Calculated properties

We ran r2SCAN+rVV10 on Y2GaP3 (P3m1) and found that its density ρ is 4.30 g/cm3, its formation energy ΔE_cp relative to the most competing phases is 35 meV per atom, its E_coh is 5.12 eV/atom and its total DOS at the Fermi energy is 0.09 per eV per atom.
When Mg2ZnTe3 (Cc) is calculated with AMSET without the carriers' screening of phonons (r2SCAN's bands fitted to HSE06's, with spin-orbit coupling), the ratio of POP to total scattering rate for electrons in the pristine crystal at T = 600 K is 96 %, the thermoelectric power factor (PF) anisotropy ratio, best/worst axis, with electron doping optimised for the best axis (AMSET, T = 600 K) is 1.1, the peak n-type thermoelectric power factor S²σ at 600 K along the most favorable axis, from AMSET is 4.1 μW/(cm K²), the electrical conductivity at an electron concentration of 10¹⁹ cm⁻³ and 600 K (AMSET) is 130 S/cm and the electron drift mobility μ computed using AMSET at a carrier density of 10¹⁹ cm⁻³ and 600 K is 81 cm² V⁻¹ s⁻¹.
We ran r²SCAN on Pa2CrSi2 (C2/m) and found that its E_form is -0.43 eV/atom.
We ran r2SCAN shifted to the HSE06 gap on Dy3CoAlS7 (P63) (remark: 4f levels left out) and found that its computed onset energy in excess of the band gap E_g is 0.26 eV, its direct absorption onset at α = 10 μm⁻¹ is 2.21 eV, its coefficient of direct absorption for 589 nm light is 0.68 per μm and its ideal solar cell efficiency η (thickness L = 0.5 μm, direct absorption) is 19.8 %.